r²SCAN+rVV10 predicts that C13H14AgClN2O4S2 (P-1) has a linear pressure coefficient of Eg of -106 meV/GPa, a computed volume deformation potential of the band gap aV of 1.18 eV, a computed change in the smallest direct energy gap per unit volumetric strain of 1.14 eV and a bulk modulus of 11.1 GPa.
r²SCAN gives silver tetrachloropalladate (Cmce, No. 64) a linear pressure coefficient of Eg of -89.2 meV/GPa, a computed volume deformation potential of the band gap aV of 2.77 eV and a bulk modulus of 31.1 GPa.
r²SCAN gives TiCrFeGa (F-43m, No. 216) a linear pressure coefficient of Eg of -19.6 meV/GPa, a computed volume deformation potential of the band gap aV of 2.81 eV, a computed change in the smallest direct energy gap per unit volumetric strain of 3.03 eV, a volume dependence of the magnetic moment, ∂ln m/∂ln V of 1.16 and a bulk modulus of 143 GPa.